Simulation summary

Formula & Theory & Remark & Net moment [μB per formula unit] \\
\hline
CrVO4-type FeVO$_{4}$ & SCAN & not the ground state & 5.00 \\